Calculated properties

Within DFT (PBEsol), CaScAg2Pb2 (P-3m1) (on the lattice of CaScCu2Pb2) is found to have a lowest zone-center optical phonon frequency (negative if imaginary) of 62.50 cm^-1.

Na4AgCl5 (R-3m) was studied in hybrid DFT (HSE06), where its lowest zone-center optical phonon frequency (negative if imaginary) equals 42.62 cm^-1.

RaIrPdSe6 (P-6m2, no. 187) was studied in PET-MAD-S 1.6 (machine-learned potential) (remark: doubtful: it relaxed to a cell whose proportions differ from the given one's by over 8%), where its lowest zone-center optical phonon frequency (negative if imaginary) equals -49.12 cm^-1.

Cd2Sn2BiAs3 (C2) was studied in PET-OMat-S+D3(BJ) (machine-learned potential), where its lowest zone-center optical phonon frequency (negative if imaginary) equals 29.34 cm^-1.

ordered In1.5Ga0.5BAs3 (P3m1, no. 156) was studied in MACE-MPA-0 (machine-learned potential), where its lowest zone-center optical phonon frequency (negative if imaginary) equals 29.30 cm^-1.

YIrH6 (R-3m) was studied in vdW-DF2, where its lowest zone-center optical phonon frequency (negative if imaginary) equals -134.3 cm^-1.

magnesium orthogermanate (Fddd, no. 70) was studied in PET-OMat-S (machine-learned potential), where its lowest zone-center optical phonon frequency (negative if imaginary) equals -56.17 cm^-1.

Within HSE06+D3, NOClF4 (I4cm, no. 108) (at 4.5 GPa) is found to have a lowest zone-center optical phonon frequency (negative if imaginary) of 70.40 cm^-1.

Within DFT (LDA), PbTi2SnO6 (Amm2, no. 38) (remark: doubtful: it relaxed to a cell whose proportions differ from the given one's by over 8%) is found to have a lowest zone-center optical phonon frequency (negative if imaginary) of 58.57 cm^-1.

Within BEEF-vdW, cubic antiperovskite Sr3GeO (Pm-3m, no. 221) (on the lattice of Sr3SnO) (remark: doubtful) is found to have a lowest zone-center optical phonon frequency (negative if imaginary) of 43.43 cm^-1.

Within PET-MAD-S 1.6 (machine-learned potential), Cs2AgRhF6 (Fm-3m, no. 225) is found to have a lowest zone-center optical phonon frequency (negative if imaginary) of 69.62 cm^-1.

Within SevenNet-0 (machine-learned potential), WNbGe2Si2 (Cm, no. 8) is found to have a lowest zone-center optical phonon frequency (negative if imaginary) of 85.85 cm^-1.

LaPt4Zn (Cmmm, no. 65) was studied in MACE-MPA-0 (machine-learned potential), where its lowest zone-center optical phonon frequency (negative if imaginary) equals 50.16 cm^-1.

Within MACE-MPA-0 (machine-learned potential), Y6Pd2LiAg3 (I4mm, no. 107) is found to have a lowest zone-center optical phonon frequency (negative if imaginary) of 46.97 cm^-1.

Within MACE-MPA-0 (machine-learned potential), HgTe (F-43m) (-4.5% biaxial strain in the (001) plane, other dimensions held) is found to have a lowest zone-center optical phonon frequency (negative if imaginary) of 117.3 cm^-1.

HgAlSI (P3m1, no. 156) was studied in vdW-DF3-opt2, where its lowest zone-center optical phonon frequency (negative if imaginary) equals 20.35 cm^-1.